Compound & Symmetry & Case & Functional & Remark & Result \\
\hline
Na$_2$KRbS$_2$ & P4mm & - & r2SCAN+rVV10 shifted to the HSE06 gap & - & ordinary index n$_o$ at 589 nm (E ⊥ c) 1.90; c-axis refractive index at 589 nm 1.93 \\
Ti$_2$CrNa$_3$S$_6$ & C2/m & - & r²SCAN & - & formation enthalpy -1.47 eV atom⁻¹ \\
CaSnSi2O7 & C2, no. 5 & - & r2SCAN+D3(BJ) & - & lowest ω$_{opt}$(Γ) (< 0 if imaginary) 87.97 cm⁻¹; ε$_∞$ (isotropic average) 3.040; orientationally averaged refractive index in the long-wavelength limit 1.744 \\
Rh$_3$MnZr$_4$ & P4/mmm & - & r2SCAN+rVV10 & - & density of states within about 0.2 eV of the Fermi energy 0.703 states/eV per atom \\
ZrSc$_2$Cs$_2$Se$_6$ & C2/m & - & r2SCAN+rVV10 & - & Cs-site V$_{zz}$ -13.8 ×10²¹ V/m²; asymmetry parameter of the electric field gradient at Cs 0.00; magnitude of the Cs quadrupole coupling constant 1.14 MHz; position of the highest-frequency peak in the cesium NQR spectrum 0.245 MHz; Sc-site V$_{zz}$ -0.22 ×10²¹ V/m²; asymmetry parameter of the electric field gradient at Sc 0.12 \\
In$_{13}$Au$_9$Sr$_4$ & P$\bar{6}$m2 & - & r²SCAN & metallic, and in good metals electrons carry most of the heat & Pugh's ductility index (B/G) 3.27; longitudinal sound velocity 3.16 km s⁻¹; shear-wave speed c$_s$ 1.47 km s⁻¹; Debye sound velocity v$_D$ 1.66 km s⁻¹; Debye temperature T$_D$ 171 K; κ$_{min}$ 0.41 W/(m K) \\
CaSrSi & Pnma & n-type carriers & HSE06 + spin-orbit coupling & - & Seebeck coefficient (1e+18 cm⁻³ doping, 300 K) -363 μV K⁻¹; Seebeck coefficient (1e+19 cm⁻³ doping, 300 K) -176 μV K⁻¹; Seebeck coefficient (1e+20 cm⁻³ doping, 300 K) -51 μV K⁻¹; Seebeck coefficient (1e+21 cm⁻³ doping, 300 K) -40 μV K⁻¹ \\
PtTl$_2$Cl$_6$ & Fm$\bar{3}$m & - & r2SCAN + spin-orbit coupling & - & n$_i$(900 K) 2.1e+16 cm⁻³ \\
Mg$_2$H$_2$O$_3$ & P$\bar{3}$m1 & - & HSE06+BSE & - & ground-state direct-exciton binding energy 0.615 eV; energy of the lowest optically active exciton 5.213 eV; n at 589 nm including e–h interaction 1.709 \\
FeCrV$_4$ & P4/mmm & - & PET-OMat-S (machine-learned potential) & without LO-TO splitting & maximum zone-center phonon frequency (no LO-TO splitting) 326 cm⁻¹ \\
CaCuN & P42/mmc & interstitial N & r2SCAN with HSE06 band edges & further charges may be stable & acceptor level (1-/0) above E$_v$ 0.69 eV; acceptor level (1-/0) below E$_c$ 0.69 eV \\
Nb3Mn & Immm & - & r²SCAN & - & V/N 16.1 Å³ per atom \\